Calculated properties

Task: estimate the r2SCAN result for Pt2ScSi2 (P4/nmm).
Answer: imaginary part of the dielectric constant due to interband transitions at 0.5 eV 35, imaginary part of the dielectric constant due to interband transitions at 0.75 eV 21, imaginary part of the dielectric constant due to interband transitions at 1 eV 17, imaginary part of the dielectric constant due to interband transitions at 1.25 eV 21, imaginary part of the dielectric constant due to interband transitions at 1.5 eV 18 and imaginary part of the dielectric constant due to interband transitions at 2 eV 16

Task: estimate the r2SCAN result for Cu4PdSc (F-43m).
Answer: imaginary part of the dielectric constant due to interband transitions at 3 eV 10 and imaginary part of the dielectric constant due to interband transitions at 5 eV 6.7

Q: What does r2SCAN give for Au2Mg5 (C2/c)?
A: The imaginary part of the dielectric constant due to interband transitions at 0.5 eV is 132, the imaginary part of the dielectric constant due to interband transitions at 0.75 eV is 92, the imaginary part of the dielectric constant due to interband transitions at 1 eV is 64, the imaginary part of the dielectric constant due to interband transitions at 1.25 eV is 43, the imaginary part of the dielectric constant due to interband transitions at 1.5 eV is 30 and the imaginary part of the dielectric constant due to interband transitions at 2 eV is 14.

Q: What does r2SCAN give for Al5Ag7Y (Imm2)?
A: The imaginary part of the dielectric constant due to interband transitions at 3 eV is 13 and the imaginary part of the dielectric constant due to interband transitions at 5 eV is 4.8.

Q: What does r2SCAN give for Ti4WIr (P-3m1)?
A: The imaginary part of the dielectric constant due to interband transitions at 3 eV is 16 and the imaginary part of the dielectric constant due to interband transitions at 5 eV is 11.

Task: estimate the r2SCAN result for Ni4Ba3Ge4 (Immm).
Answer: imaginary part of the dielectric constant due to interband transitions at 3 eV 7.0 and imaginary part of the dielectric constant due to interband transitions at 5 eV 6.0

Task: estimate the r2SCAN result for SrFeAl3 (Pm-3m).
Answer: imaginary part of the dielectric constant due to interband transitions at 3 eV 18 and imaginary part of the dielectric constant due to interband transitions at 5 eV 8.3

Q: What does r²SCAN+rVV10 give for La4GeBiS2 (P2/m)?
A: The imaginary part of the dielectric constant due to interband transitions at 3 eV is 8.0 and the imaginary part of the dielectric constant due to interband transitions at 5 eV is 7.5.

Task: estimate the r2SCAN result for AlIn3Sr2 (Cm).
Answer: imaginary part of the dielectric constant due to interband transitions at 3 eV 16 and imaginary part of the dielectric constant due to interband transitions at 5 eV 3.5

Task: estimate the r2SCAN result for Zn4Ag2Cu3 (C2/m).
Answer: imaginary part of the dielectric constant due to interband transitions at 0.5 eV 38, imaginary part of the dielectric constant due to interband transitions at 0.75 eV 9.7, imaginary part of the dielectric constant due to interband transitions at 1 eV 4.3, imaginary part of the dielectric constant due to interband transitions at 1.25 eV 2.5, imaginary part of the dielectric constant due to interband transitions at 1.5 eV 1.8 and imaginary part of the dielectric constant due to interband transitions at 2 eV 5.1

Q: What does r2SCAN give for Cu2LiP2 (I4/mmm)?
A: The imaginary part of the dielectric constant due to interband transitions at 0.5 eV is 9.1, the imaginary part of the dielectric constant due to interband transitions at 0.75 eV is 4.9, the imaginary part of the dielectric constant due to interband transitions at 1 eV is 3.3, the imaginary part of the dielectric constant due to interband transitions at 1.25 eV is 3.3, the imaginary part of the dielectric constant due to interband transitions at 1.5 eV is 2.4 and the imaginary part of the dielectric constant due to interband transitions at 2 eV is 4.1.

Task: estimate the r2SCAN result for SnPdTi (P63/mmc).
Answer: imaginary part of the dielectric constant due to interband transitions at 0.5 eV 41, imaginary part of the dielectric constant due to interband transitions at 0.75 eV 35, imaginary part of the dielectric constant due to interband transitions at 1 eV 27, imaginary part of the dielectric constant due to interband transitions at 1.25 eV 24, imaginary part of the dielectric constant due to interband transitions at 1.5 eV 22 and imaginary part of the dielectric constant due to interband transitions at 2 eV 17

Task: estimate the r²SCAN+rVV10 result for CuCaSrSb2 (Cmc21).
Answer: imaginary part of the dielectric constant due to interband transitions at 0.5 eV 23, imaginary part of the dielectric constant due to interband transitions at 0.75 eV 16, imaginary part of the dielectric constant due to interband transitions at 1 eV 9.1, imaginary part of the dielectric constant due to interband transitions at 1.25 eV 3.8, imaginary part of the dielectric constant due to interband transitions at 1.5 eV 3.8 and imaginary part of the dielectric constant due to interband transitions at 2 eV 2.9

Task: estimate the r2SCAN result for Fe4ZrB4 (P42/nmc).
Answer: imaginary part of the dielectric constant due to interband transitions at 0.5 eV 57, imaginary part of the dielectric constant due to interband transitions at 0.75 eV 42, imaginary part of the dielectric constant due to interband transitions at 1 eV 42, imaginary part of the dielectric constant due to interband transitions at 1.25 eV 33, imaginary part of the dielectric constant due to interband transitions at 1.5 eV 32 and imaginary part of the dielectric constant due to interband transitions at 2 eV 25

Q: What does r2SCAN give for Sn3AlPt4La2 (P-4m2)?
A: The imaginary part of the dielectric constant due to interband transitions at 0.5 eV is 70, the imaginary part of the dielectric constant due to interband transitions at 0.75 eV is 43, the imaginary part of the dielectric constant due to interband transitions at 1 eV is 26, the imaginary part of the dielectric constant due to interband transitions at 1.25 eV is 18, the imaginary part of the dielectric constant due to interband transitions at 1.5 eV is 14 and the imaginary part of the dielectric constant due to interband transitions at 2 eV is 11.

Task: estimate the r2SCAN result for Ca2YS3 (Immm).
Answer: imaginary part of the dielectric constant due to interband transitions at 0.5 eV 0.53, imaginary part of the dielectric constant due to interband transitions at 0.75 eV 0.16, imaginary part of the dielectric constant due to interband transitions at 1 eV 2.2, imaginary part of the dielectric constant due to interband transitions at 1.25 eV 1.3, imaginary part of the dielectric constant due to interband transitions at 1.5 eV 0.90 and imaginary part of the dielectric constant due to interband transitions at 2 eV 0.45

Q: What does r2SCAN give for Zr3NiBi (P21/m)?
A: The imaginary part of the dielectric constant due to interband transitions at 0.5 eV is 72, the imaginary part of the dielectric constant due to interband transitions at 0.75 eV is 55, the imaginary part of the dielectric constant due to interband transitions at 1 eV is 36, the imaginary part of the dielectric constant due to interband transitions at 1.25 eV is 26, the imaginary part of the dielectric constant due to interband transitions at 1.5 eV is 23 and the imaginary part of the dielectric constant due to interband transitions at 2 eV is 17.

Q: What does r2SCAN give for γ-NiZrH3?
A: The imaginary part of the dielectric constant due to interband transitions at 3 eV is 11 and the imaginary part of the dielectric constant due to interband transitions at 5 eV is 8.5.

Q: What does r2SCAN give for SnIn4ZrMg2 (I4/mmm)?
A: The imaginary part of the dielectric constant due to interband transitions at 3 eV is 14 and the imaginary part of the dielectric constant due to interband transitions at 5 eV is 4.3.

Q: What does r2SCAN give for Pt5P2 (C2/c)?
A: The imaginary part of the dielectric constant due to interband transitions at 3 eV is 14 and the imaginary part of the dielectric constant due to interband transitions at 5 eV is 9.7.

Task: estimate the r2SCAN result for Al3Zn3Ag2 (C2/m).
Answer: imaginary part of the dielectric constant due to interband transitions at 0.5 eV 110, imaginary part of the dielectric constant due to interband transitions at 0.75 eV 71, imaginary part of the dielectric constant due to interband transitions at 1 eV 50, imaginary part of the dielectric constant due to interband transitions at 1.25 eV 39, imaginary part of the dielectric constant due to interband transitions at 1.5 eV 35 and imaginary part of the dielectric constant due to interband transitions at 2 eV 29

Task: estimate the r2SCAN result for Zr8O2N3 (C2/m).
Answer: imaginary part of the dielectric constant due to interband transitions at 3 eV 12 and imaginary part of the dielectric constant due to interband transitions at 5 eV 8.0

Q: What does r²SCAN+rVV10 give for BiCa2As (P4/mmm)?
A: The imaginary part of the dielectric constant due to interband transitions at 0.5 eV is 4.2, the imaginary part of the dielectric constant due to interband transitions at 0.75 eV is 1.7, the imaginary part of the dielectric constant due to interband transitions at 1 eV is 2.0, the imaginary part of the dielectric constant due to interband transitions at 1.25 eV is 3.1, the imaginary part of the dielectric constant due to interband transitions at 1.5 eV is 1.4 and the imaginary part of the dielectric constant due to interband transitions at 2 eV is 1.5.

Q: What does r2SCAN give for Ru2Rh4Pt3 (C2/m)?
A: The imaginary part of the dielectric constant due to interband transitions at 0.5 eV is 295, the imaginary part of the dielectric constant due to interband transitions at 0.75 eV is 155, the imaginary part of the dielectric constant due to interband transitions at 1 eV is 94, the imaginary part of the dielectric constant due to interband transitions at 1.25 eV is 64, the imaginary part of the dielectric constant due to interband transitions at 1.5 eV is 49 and the imaginary part of the dielectric constant due to interband transitions at 2 eV is 33.

Q: What does r2SCAN give for Mo3S4 (R-3)?
A: The imaginary part of the dielectric constant due to interband transitions at 0.5 eV is 27, the imaginary part of the dielectric constant due to interband transitions at 0.75 eV is 17, the imaginary part of the dielectric constant due to interband transitions at 1 eV is 12, the imaginary part of the dielectric constant due to interband transitions at 1.25 eV is 7.9, the imaginary part of the dielectric constant due to interband transitions at 1.5 eV is 10 and the imaginary part of the dielectric constant due to interband transitions at 2 eV is 13.

Task: estimate the r²SCAN+rVV10 result for Ag3Te2 (P4mm).
Answer: imaginary part of the dielectric constant due to interband transitions at 3 eV 8.4 and imaginary part of the dielectric constant due to interband transitions at 5 eV 8.6

Task: estimate the r²SCAN+U result for Ru2FeO6 (P42/mnm).
Answer: imaginary part of the dielectric constant due to interband transitions at 0.5 eV 14, imaginary part of the dielectric constant due to interband transitions at 0.75 eV 6.2, imaginary part of the dielectric constant due to interband transitions at 1 eV 5.6, imaginary part of the dielectric constant due to interband transitions at 1.25 eV 9.6, imaginary part of the dielectric constant due to interband transitions at 1.5 eV 11 and imaginary part of the dielectric constant due to interband transitions at 2 eV 9.4

Q: What does r2SCAN give for Pt9Na3B5 (Cmcm)?
A: The imaginary part of the dielectric constant due to interband transitions at 0.5 eV is 33, the imaginary part of the dielectric constant due to interband transitions at 0.75 eV is 47, the imaginary part of the dielectric constant due to interband transitions at 1 eV is 39, the imaginary part of the dielectric constant due to interband transitions at 1.25 eV is 31, the imaginary part of the dielectric constant due to interband transitions at 1.5 eV is 27 and the imaginary part of the dielectric constant due to interband transitions at 2 eV is 18.

Task: estimate the r2SCAN result for Ca2Sc4Bi3O2 (I4/mmm).
Answer: imaginary part of the dielectric constant due to interband transitions at 0.5 eV 25, imaginary part of the dielectric constant due to interband transitions at 0.75 eV 13, imaginary part of the dielectric constant due to interband transitions at 1 eV 16, imaginary part of the dielectric constant due to interband transitions at 1.25 eV 7.4, imaginary part of the dielectric constant due to interband transitions at 1.5 eV 5.5 and imaginary part of the dielectric constant due to interband transitions at 2 eV 4.6

Q: What does r2SCAN give for ZnCu2Sr (R3m)?
A: The imaginary part of the dielectric constant due to interband transitions at 0.5 eV is 61, the imaginary part of the dielectric constant due to interband transitions at 0.75 eV is 35, the imaginary part of the dielectric constant due to interband transitions at 1 eV is 24, the imaginary part of the dielectric constant due to interband transitions at 1.25 eV is 16, the imaginary part of the dielectric constant due to interband transitions at 1.5 eV is 8.6 and the imaginary part of the dielectric constant due to interband transitions at 2 eV is 4.9.

Task: estimate the r2SCAN result for Zn5Ag7 (C2/m).
Answer: imaginary part of the dielectric constant due to interband transitions at 0.5 eV 130, imaginary part of the dielectric constant due to interband transitions at 0.75 eV 59, imaginary part of the dielectric constant due to interband transitions at 1 eV 31, imaginary part of the dielectric constant due to interband transitions at 1.25 eV 16, imaginary part of the dielectric constant due to interband transitions at 1.5 eV 9.9 and imaginary part of the dielectric constant due to interband transitions at 2 eV 8.5

Task: estimate the r2SCAN result for Nb12PtAl3 (Pmmm).
Answer: imaginary part of the dielectric constant due to interband transitions at 3 eV 20 and imaginary part of the dielectric constant due to interband transitions at 5 eV 11